DFT results

DFT (r2SCAN) run on Al₉Au₄Y₁₁ (space group Cmmm, no. 65) finished: unit cell volume (48 atoms) = 1110 Å³
DFT (r2SCAN) run on AlGaO₅Pd (space group Pnnm, no. 58) finished: cell volume V = 394.2 Å³, number of formula units Z = 4
DFT-PBE run on δ1-MoN finished: unit-cell volume = 20.39 Å³, number of atoms in the cell = 2
hybrid DFT (HSE06) run on Li₃O₈Y₃Zr (space group C222, no. 21) finished: cell volume (30 atoms) = 394.2 Å³
hybrid DFT (HSE06) run on Cu₂FeI₄ (space group I4̄2m, no. 121) finished: unit cell volume (14 atoms) = 461.7 Å³
DFT (r2SCAN) run on WNiPt (space group Imm2) finished: unit cell volume = 82.44 Å³, number of formula units Z = 2
PET-MAD-S 1.6+D3(BJ) (machine-learned potential) run on In8AsP2Sb5 (space group Cm) finished: unit cell volume = 995.6 Å³, number of atoms in the cell = 32
PET-OMat-S (machine-learned potential) run on Cd₄SSe₂Te (space group Cm, no. 8) finished: conventional cell volume = 487.3 Å³, number of atoms in the cell = 16
MACE-MPA-0 (machine-learned potential) run on NbO₄Tl₃ (space group Imm2, no. 44) finished: volume of the conventional unit cell (16 atoms) = 385.0 Å³, volume per atom = 24.06 Å³
PET-MAD-S 1.6+D3(BJ) (machine-learned potential) run on Be₂N₃P (space group Cmc2₁, no. 36) finished: cell volume V (Z = 4) = 184.4 Å³, volume per atom = 7.685 Å³
DFT (r2SCAN) run on AlAu₃Ba₂Zn₄ (space group P4̄m2, no. 115) finished: unit cell volume (Z = 1) = 225.3 Å³, volume per atom = 22.53 Å³
DFT-PBEsol run on AlCuIn₄Te₈ (space group P4̄2m, no. 111) finished: volume of the conventional unit cell = 460.9 Å³, number of atoms in the cell = 14
EAM (force field) run on Ag₃Co (space group Pm3̄m, no. 221) (remark: not the ground state) finished: cell volume V (4 atoms) = 62.52 Å³
PW91 run on InAlN2 (space group P4/mmm) finished: volume of the unit cell = 43.88 Å³, number of formula units Z = 1, volume per atom = 10.97 Å³
DFT-PBEsol run on K2PbIF6 (space group Fm-3m) finished: volume of the conventional unit cell (Z = 4) = 918.1 Å³
DFT (r2SCAN) run on As₃CuZr₂ (space group P4̄m2, no. 115) finished: unit cell volume (Z = 1) = 110.9 Å³